{"formula": "tetragonal ZnF2 (100) with a monoclinic HfTe3 (10-1) overlayer", "xc": "r2SCAN+rVV10", "remark": "this method failed a lab check: work of separation", "interface separation energy [J/m²]": 0.32}
{"formula": "orthorhombic Bi2SiO5 (110) with a cubic LaSe (100) overlayer", "xc": "r2SCAN+rVV10", "remark": "this method failed a lab check: work of separation", "interface separation energy [J/m²]": 1.76}
{"formula": "interface between Sb (0001) and wurtzite-type GaN (11−20)", "xc": "r2SCAN+rVV10", "remark": "this method failed its lab check", "work of interfacial separation per unit area [J/m²]": 0.59, "work of adhesion (capped at twice the metal surface energy) [J/m²]": 0.59, "Young contact angle θ_Y [°]": 14}
{"formula": "Fe(110) on SnO(001) (litharge structure)", "xc": "r2SCAN+rVV10", "remark": "this method failed a lab check: a work of adhesion's change between two substrates", "work of interfacial separation per unit area [J/m²]": 1.67, "work of adhesion (capped at twice the metal surface energy) [J/m²]": 1.67, "Young contact angle θ_Y [°]": 114}
{"formula": "tetragonal ZnGeP2 (110) with a cubic SiC2N4 (110) overlayer", "xc": "r2SCAN+rVV10", "interface separation energy [J/m²]": 0.39, "minimum interfacial distance [Å]": 1.90, "interface dipole Δ [eV]": -0.38}
{"formula": "tetragonal Ba2ZrO4 (001) with a rhombohedral Ba3As2O8 (0001) overlayer", "xc": "r2SCAN+rVV10", "interface separation energy [J/m²]": 0.587, "minimum interfacial distance [Å]": 2.59, "interface dipole Δ [eV]": -0.315}
{"formula": "trigonal Nd2O2Se (0001) with a tetragonal Mg2NF (001) overlayer", "xc": "r2SCAN+rVV10", "interface separation energy [J/m²]": 0.93, "minimum interfacial distance [Å]": 1.97, "interface dipole Δ [eV]": 0.02}
{"formula": "orthorhombic PbZrO3 (001) with a tetragonal BaTe3 (001) overlayer", "xc": "r2SCAN+rVV10", "interface separation energy [J/m²]": 0.44, "minimum interfacial distance [Å]": 2.62, "interface dipole Δ [eV]": 0.54}
{"formula": "hexagonal Mg (0001) with a hexagonal TaSi2 (0001) overlayer", "xc": "r2SCAN+rVV10", "interface separation energy [J/m²]": 2.14, "minimum interfacial distance [Å]": 2.56, "work function of TaSi2 minus that of Mg [eV]": 0.467}
{"formula": "tetragonal CuInSe2 (110) with a cubic Cu3TaSe4 (110) overlayer", "xc": "r2SCAN+rVV10", "interface separation energy [J/m²]": 0.632, "minimum interfacial distance [Å]": 2.32, "interface dipole Δ [eV]": -0.161}
{"formula": "monoclinic HfO2 (10-1) with a cubic SrTl (110) overlayer", "xc": "r2SCAN+rVV10", "remark": "this method failed a lab check: work of separation", "interface separation energy [J/m²]": 1.16}
{"formula": "tetragonal InGaAs2 (100) [zincblende (110)] with a tetragonal Na2HgO2 (110) overlayer", "xc": "r2SCAN+rVV10", "interface separation energy [J/m²]": 0.49, "minimum interfacial distance [Å]": 2.18, "interface dipole Δ [eV]": -1.48}
{"formula": "cubic SrTiO3 (110) with an orthorhombic Ca3GeO (121) overlayer", "xc": "r2SCAN+rVV10", "interface separation energy [J/m²]": 1.09, "minimum interfacial distance [Å]": 2.30}
{"formula": "cubic GeTe (111) with a rhombohedral Ga2O3 (0001) overlayer", "xc": "r2SCAN+rVV10", "interface separation energy [J/m²]": 0.82, "minimum interfacial distance [Å]": 1.92, "interface dipole Δ [eV]": -0.84}
{"formula": "cubic CaS (100) with a tetragonal HfO2 (001) overlayer", "xc": "r2SCAN+rVV10", "interface separation energy [J/m²]": 0.58, "minimum interfacial distance [Å]": 2.52, "interface dipole Δ [eV]": 0.60}
{"formula": "P-3m1 Ag2F(01-11) on C2/m Zn2V2O7(110)", "xc": "r2SCAN+rVV10", "remark": "this method failed a lab check: work of separation", "interface separation energy [J/m²]": 0.934}
{"formula": "cubic CoSi2 (111) with a hexagonal MnAs (10-11) overlayer", "xc": "r2SCAN+rVV10", "interface separation energy [J/m²]": 2.22, "minimum interfacial distance [Å]": 2.35, "work function of MnAs minus that of CoSi2 [eV]": -1.66}
{"formula": "Pm-3n Mo3Si(110) on I4/mmm SrGa4(101)", "xc": "r2SCAN+rVV10", "interface separation energy [J/m²]": 3.88, "minimum interfacial distance [Å]": 2.55, "work function of Mo3Si minus that of SrGa4 [eV]": -0.50}
{"formula": "interface between Pb (111) and ilmenite-type MgTiO3 (0001)", "xc": "r2SCAN+rVV10", "remark": "this method failed a lab check: a work of adhesion's change between two substrates", "work of interfacial separation per unit area [J/m²]": 0.59, "work of adhesion (capped at twice the metal surface energy) [J/m²]": 0.59, "Young contact angle θ_Y [°]": 75}
{"formula": "cubic AlSb (110) with a TiSi2 (021) [Cmcm] overlayer", "xc": "r2SCAN+rVV10", "remark": "this method failed a lab check: work of separation", "interface separation energy [J/m²]": 1.16}
{"formula": "cubic NiAl (110) with a tetragonal ZrS (001) overlayer", "xc": "r2SCAN+rVV10", "interface separation energy [J/m²]": 1.10, "minimum interfacial distance [Å]": 2.42, "work function of ZrS minus that of NiAl [eV]": -1.56}
{"formula": "Fm-3m NaI(100) on Pm-3m SrZrO3(100)", "xc": "r2SCAN+rVV10", "interface separation energy [J/m²]": 0.518, "minimum interfacial distance [Å]": 2.33, "interface dipole Δ [eV]": 0.517}
{"formula": "P63/mmc Tc(10-10) on Fm-3m TiC(100)", "xc": "r2SCAN+rVV10", "interface separation energy [J/m²]": 3.69, "minimum interfacial distance [Å]": 2.13, "work function of Tc minus that of TiC [eV]": -0.0206}
{"formula": "I-42d CdSnP2(100) on Fm-3m CaS(100)", "xc": "r2SCAN+rVV10", "interface separation energy [J/m²]": 0.36, "minimum interfacial distance [Å]": 2.92, "interface dipole Δ [eV]": 0.18}
{"formula": "interface between NiAl (110) and fluorite-type ThO2 (111)", "xc": "r2SCAN+rVV10", "remark": "this method failed a lab check: a work of adhesion's change between two substrates", "work of interfacial separation per unit area [J/m²]": 0.91, "work of adhesion (capped at twice the metal surface energy) [J/m²]": 0.91, "Young contact angle θ_Y [°]": 123}
{"formula": "tetragonal Si3Ge (112) [diamond structure (110)] with a cubic Ta (110) overlayer", "xc": "r2SCAN+rVV10", "remark": "this method failed a lab check: work of separation", "interface separation energy [J/m²]": 3.82}
{"formula": "tetragonal ZnSb2O6 (100) with a cubic Pd (111) overlayer", "xc": "r2SCAN+rVV10", "remark": "this method failed a lab check: work of separation", "interface separation energy [J/m²]": 1.43}
{"formula": "monoclinic ZnWO4 (010) with an orthorhombic SrCaGe (100) overlayer", "xc": "r2SCAN+rVV10", "interface separation energy [J/m²]": 1.12, "minimum interfacial distance [Å]": 2.32, "interface dipole Δ [eV]": -1.81}
{"formula": "Pbcn AlTaO4(010) on P42/mnm FeF2(001)", "xc": "r2SCAN+rVV10", "interface separation energy [J/m²]": 2.43, "minimum interfacial distance [Å]": 1.92, "interface dipole Δ [eV]": 0.904}
{"formula": "Fm-3m K2O(110) on Fm-3m BaS(100)", "xc": "r2SCAN+rVV10", "interface separation energy [J/m²]": 0.450, "minimum interfacial distance [Å]": 2.55, "interface dipole Δ [eV]": -1.97}
{"formula": "TiO2 (110) [P42/mnm] with a hexagonal BN (0001) overlayer", "xc": "r2SCAN+rVV10", "interface separation energy [J/m²]": 0.322, "minimum interfacial distance [Å]": 2.85, "interface dipole Δ [eV]": 0.00736}
{"formula": "tetragonal Ba2OTe (001) with a hexagonal Zr (10-10) overlayer", "xc": "r2SCAN+rVV10", "remark": "this method failed a lab check: work of separation", "interface separation energy [J/m²]": 1.18}